Crystal; Space group; Case; Theory; Remark; Result
Ca2Pt2In3Sn; Cm, monoclinic; -; r²SCAN; -; elastic modulus c46 0.1 GPa
CaCo3As8O16; P2/m; -; r²SCAN; -; "shear modulus μ 24 GPa; elastic modulus 63 GPa"
ordered Ga0.5Al0.5As; Pmc21, orthorhombic; -; PBEsol; doubtful; total (electronic + ionic) dielectric constant 13.3
Pd2Si(11-21)/LiCoO2(0001) junction; -; -; r²SCAN+rVV10; -; "minimum atom–atom distance between film and substrate 2.74 Å; dipole potential step across the interface 2.79 eV"
TiSn3S7Se; R3m, rhombohedral; +2% strain along [0001], no Poisson relaxation; r²SCAN; -; "total energy per atom referenced to zero strain 2.541 meV atom⁻¹; stress along the uniaxial loading direction (positive for tension) 1.857 GPa"
Ge(110)/MgSiAs2(110) junction, lattice match 3; -; -; r²SCAN+rVV10; -; "work of separation per unit interface area 1.46 J m-2; d_min across the interface 2.39 Å; potential energy step across the interfacial dipole layer 0.13 eV"
Ag5PS4Cl2; Amm2, orthorhombic; -; r²SCAN; -; "largest phonon frequency in the Brillouin zone 525 cm^-1; highest LO phonon frequency at Γ 525 cm^-1; average phonon frequency ⟨ω⟩ 168 cm^-1; Debye temperature ΘD based on the mean phonon frequency ⟨ω⟩ 322 K; largest phonon band gap 95 cm^-1; energy of zero-point lattice vibrations 31.2 meV atom⁻¹"
NpOBr; P4/nmm; -; r²SCAN+rVV10; -; "dNN(Np–O) 2.34 Å; dNN(Np–Br) 3.22 Å"